Zr$_2$TaC$_2$ [C2/c] / r²SCAN / total spin moment 0.00 μB/formula unit
Bi$_6$WO$_{12}$ [R$\bar{3}$] / r²SCAN+rVV10 / total spin moment 0.00 μB/formula unit
Mn$_2$Ni$_{10}$Al$_3$Ga [Amm2] / GGA-PBEsol (remark: another spin order may be lower) / total spin moment 8.07 μB/formula unit
La6O8(O2) [Cm] / r²SCAN / total spin moment 0.00 μB/formula unit
MgTe [I41md] / r²SCAN+rVV10 / total spin moment 0.00 μB/formula unit
Rb$_2$Ag$_3$P$_2$ [P$\bar{3}$m1] / r²SCAN / total spin moment 0.00 μB/formula unit
Al$_2$O$_2$(CO$_3$) [Pca2$_1$] / r²SCAN+rVV10 / total spin moment 0.00 μB/formula unit
CuGe$_2$Sb$_2$ [R$\bar{3}$m] / r²SCAN+rVV10 / total spin moment 0.00 μB/formula unit
Ti$_3$Ni$_{13}$ [P4/mmm] / GGA-PBEsol (remark: the magnetic order is undecided) / total spin moment 1.84 μB/formula unit
BaSrNH [P3m1] / r²SCAN+rVV10 / total spin moment 0.00 μB/formula unit
Nb$_5$Fe [C2/m] / GGA-PBEsol / total spin moment 0.15 μB/formula unit
ErGaO$_3$ [Pnma] / r²SCAN (remark: 4f moments left out) / total spin moment 0.00 μB/formula unit
Ni$_9$ZnSb$_2$ [P4/mmm] / r²SCAN / total spin moment 0.94 μB/formula unit
CsCl-type PuS / r²SCAN (remark: another spin order may be lower) / total spin moment 5.99 μB/formula unit
FeBr$_3$ [R$\bar{3}$] / LDA / total spin moment 0.00 μB/formula unit
KAmW$_2$O$_8$ [C2/m] / r²SCAN / total spin moment 0.00 μB/formula unit
Nb$_4$Co$_{17}$Be$_8$Si$_{11}$ [R3m] / r²SCAN / total spin moment 0.00 μB/formula unit
AcTlSi [Imma] / r²SCAN / total spin moment 0.00 μB/formula unit
hexagonal Gd$_2$O$_3$ [P$\bar{3}$m1] / r²SCAN (remark: other calculations of this phase find no net moment) / total spin moment 14.0 μB/formula unit
GdZrNbB6 [P63/mmc] / r²SCAN / total spin moment 6.99 μB/formula unit
Sc$_3$RuLi$_2$ [P4/mmm] / r²SCAN (remark: doubtful; another spin order may be lower) / total spin moment 1.09 μB/formula unit
Zr$_3$Ni$_3$Bi$_4$ [I$\bar{4}$3d] / r²SCAN / total spin moment 0.00 μB/formula unit
Ag$_2$CuGeSe$_4$ [I$\bar{4}$2m] / r²SCAN+rVV10 / total spin moment 0.00 μB/formula unit
Fe$_3$P [I$\bar{4}$] / r²SCAN / total spin moment 6.97 μB/formula unit